Computed values

According to r2SCAN, BaGaSbO₅ (space group C2/c) has an energy of formation of -2.20 eV per atom.
At the r2SCAN level, Se_S (next to 1 Cd and 3 Mo) in Mo₆CdS₈ (space group R3̄) (1/16 substitution) shows a substitution energy of 0.57 eV.
At the r2SCAN level, Sr₃Mg₂Ag₂Sb₄ (space group P3̄m1) (at the lattice parameters of Sr₃Mg₂Ag₂As₄) shows an elastic constant C44 of 45.07 GPa, a Poisson's ratio (Hill average) of 0.296, a longitudinal speed of sound in a polycrystal of 4.835 km/s, a transverse speed of sound in a polycrystal of 2.603 km/s and an elastic Debye temperature of 295.6 K.
According to r2SCAN+U shifted to the HSE06 gap, MgNiAs₂O₇ (space group P2₁/c) has an onset of direct absorption at 1 per μm of 5.05 eV, a computed onset above band gap of 0.33 eV, an onset of direct absorption at 10 per μm of 5.65 eV, a direct absorption at 589 nm of 0.00 per μm and an efficiency of an ideal solar cell 0.5 μm thick by direct absorption of 0.0 %.
At the r2SCAN level, Y_V in paramontroseite vanadium(IV) oxide (1/8 substitution) shows a density of states within about 0.4 eV of the Fermi level of 0.277 states/eV per atom, a spin polarisation near the Fermi level of 97.64 %, a net spin moment of the cell of 6 μB and a largest spin moment on one atom of 1.027 μB.
According to DD-RSH-CAM, Ruᵢ in tetragonal zirconium(IV) oxide (remark: further charges may be stable) has an emission width at 300 K (electron capture at charge +3) of 0.66 eV.
At the r2SCAN level, HfTi₄Al (space group Cmmm) shows a bulk modulus of 101 GPa.
According to PBEsol, TiAl2 (space group Pmmn) has a resistivity at 300 K of 29.0 μΩ cm.
According to r2SCAN, Sc₆CuSn₂ (space group P6̄2m) has an absorption of a small sphere in water (400 to 700 nm) of 19 μm²/μm³ and an absorption of a small sphere in water (700 to 1350 nm) of 6.6 μm²/μm³.
According to r2SCAN, neutral Vac_Ti in PX-phase lead(II) titanate (Ti-rich conditions) has a unrelaxed formation energy of 16.60 eV and a change of net moment of 2 μB.
At the Boltzmann equation in PET-MAD, on a structure that the potential relaxed and DFT didn't, with As's mass set to 121.8 level, TaAsO₅ (space group P1̄) (temperature: 300, mass of: As, mass: 121.8) shows a mean lattice thermal conductivity at 300 K by the Boltzmann equation in a learned potential, with one element's mass changed of 14.66 W/(m K), a lattice thermal conductivity in its best direction at 300 K by the Boltzmann equation in a learned potential, with one element's mass changed of 19.25 W/(m K), a lattice thermal conductivity in its worst direction at 300 K by the Boltzmann equation in a learned potential, with one element's mass changed of 11.02 W/(m K), a ratio of the best direction's lattice thermal conductivity to the worst's at 300 K by the Boltzmann equation in a learned potential, with one element's mass changed of 1.75, a mean lattice thermal conductivity with one isotope of each element at 300 K by the Boltzmann equation in a learned potential, with one element's mass changed of 14.67 W/(m K) and a mean width of the phonons, as a share of their frequency, at 300 K by the Boltzmann equation in a learned potential, with one element's mass changed of 1.00 %.
At the OFR2 level, Tl2AgRhH6 (space group P-3m1) shows a volume of 13.5 Å³ per atom.
At the DD-RSH-CAM with spin-orbit coupling level, CuBe₂AlTe₄ (space group I4̄2m) shows a computed band gap of 2.34 eV.
According to r2SCAN, PtCu₃Au₄ (space group C2/m) has an absorption of a small sphere in water (400 to 700 nm) of 22 μm²/μm³ and an absorption of a small sphere in water (700 to 1350 nm) of 4.0 μm²/μm³.
At the r2SCAN level, Nb2Ni9Al (space group P4/mmm) shows an interband ε2 (3 eV) of 22 and an interband ε2 (5 eV) of 7.6.
According to mBEEF, xenon(II) fluoride (space group I4/mmm) (uniaxial [001] strain of +0.75%) has a hole mass (harmonic mean over directions) of 2.070 m_e.
At the r2SCAN level, Cu₂Ga₂TeSe₃ (space group C2) shows an energy above hull of 14 meV/atom, a cohesive energy of 3.42 eV/atom, a density of 5.66 g/cm³ and a formation energy with spin-orbit coupling of -0.500 eV/atom.
At the r2SCAN level, CsIOF₄ (space group Pnma) (remark: without LO-TO splitting) shows a top optical phonon of 893 cm⁻¹.
At the r2SCAN+U level, NiRhF₆ (space group R3̄) shows an energy of formation of -1.95 eV per atom.
According to r2SCAN, La₂PtSn₂ (space group C2/m) has a states at the Fermi level per eV per atom of its element (La 5d) of 0.97, a states at the Fermi level per eV per atom of its element (La 4f) of 0.087, a states at the Fermi level per eV per atom of its element (Pt 5d) of 0.20, a states at the Fermi level per eV per atom of its element (Sn 5s) of 0.025 and a states at the Fermi level per eV per atom of its element (Sn 5p) of 0.29.
According to r2SCAN with HSE06 band edges, Oᵢ in strontium hafnium oxide (space group Pnma) (at the allowed chemical potentials that minimize its formation energy) (remark: further charges may be stable) has a formation energy with Fermi level at valence band top (charge +2) of 1.21 eV, a formation energy with Fermi level at valence band top (charge +1) of 1.42 eV, a formation energy with Fermi level at valence band top (charge 0) of 2.23 eV, a formation energy with Fermi level at valence band top (charge -1) of 5.00 eV and a formation energy with Fermi level at valence band top (charge -2) of 7.71 eV.
According to r2SCAN, NiCuZn₅ (space group P4/mmm) has a resistivity times mean free path along worst axis of 8.62 ×10⁻¹⁶ Ω m².
At the r2SCAN level, Mg₂Pd₂Pt₃ (space group C2/m) shows a states at the Fermi level per eV per atom of its element (Pd 4d) of 0.62 and a states at the Fermi level per eV per atom of its element (Pt 5d) of 0.92.
According to HSE06 with spin–orbit coupling, hole carriers in ordered HgTe₀.₇₅Se₀.₂₅ (space group Pmn2₁) has a highest power factor over relaxation time (300 K) of 3.5 ×10¹⁰ W/(m K² s), a highest power factor over relaxation time (600 K) of 10 ×10¹⁰ W/(m K² s) and a highest power factor over relaxation time (900 K) of 18 ×10¹⁰ W/(m K² s).
At the PBEsol+SOC level, BaLaTi₂O₅ (space group P4/mmm) shows a computed band gap of 0.00 eV.
According to r2SCAN, Th₂Pd₂In (space group P4/mbm) has an electrons per atom (filled shells, In 5s) of 1.2, a band centre from the Fermi level (filled shells, In 5s) of -5.51 eV, an electrons per atom (filled shells, In 5p) of 2.1 and a band centre from the Fermi level (filled shells, In 5p) of -2.04 eV.
At the r2SCAN level, MnTa₂Se₄ (001) (space group C2/m) (Se-terminated, with Ta beneath) shows a work function of 5.76 eV.
At the r2SCAN level, SrMgAl (space group C2/m) shows an elastic constant (C46) of 5.4 GPa.
At the r2SCAN level, Y₂AuAl₆Si₄ (0001) (space group R3̄m) (Al-terminated, with Si beneath) shows an outer atoms move out from slab middle (Al) of -0.12 Å.
At the r2SCAN level, rhodium(II) oxide (space group P4₂/mmc) shows a volume of 11.3 Å³ per atom.
At the r2SCAN level, K₄Na₂AsP (space group P6̄m2) shows a mean electron mass of 0.16 electron masses.
According to r2SCAN with spin–orbit coupling, electron transport in AgInGeSe₄ (space group I4̄) has a highest power factor over relaxation time (300 K) of 1.5 ×10¹⁰ W/(m K² s), a highest power factor over relaxation time (600 K) of 4.1 ×10¹⁰ W/(m K² s) and a highest power factor over relaxation time (900 K) of 10 ×10¹⁰ W/(m K² s).